Computed values

formula, symmetry, functional, result
AgCoNiAl3, "P3m1, #156", PET-OMat-S (machine-learned potential), cell volume V 80.10 Å³; number of atoms in the cell 6; volume per atom 13.35 Å³
AcTaO4, "C2/c, #15", r2SCAN+rVV10, cell volume V (24 atoms) 351.1 Å³
Ru6PtNi2, P-3m1, DFT-LDA, cell volume V 115.1 Å³; number of formula units Z 1; volume per atom 12.79 Å³
Ta6NiAs2, "P-62m, #189", HISS, cell volume V 145.6 Å³; number of formula units Z 1
Na3CaYTe4, "P-43m, #215", DFT (PBEsol), cell volume V 336.8 Å³; number of atoms in the cell 9; volume per atom 37.42 Å³
Bi2TiAlO6, P4/mmm, PBE+U, cell volume V 118.5 Å³; number of formula units Z 1
RuIr2O7, C2221, r2SCAN+rVV10, cell volume V 418.0 Å³; number of formula units Z 4
Dy5Sc3Ir2In2, "F-43m, #216", DFT (PBEsol), cell volume V (96 atoms) 2302 Å³